1. Ga3PAs2 (Imm2): PBEsol unit cell volume (12 atoms) 261.1 Å³, volume per atom 21.76 Å³
2. δ-CsSnI3: r2SCAN+rVV10 unit cell volume 867.0 Å³, number of atoms in the cell 20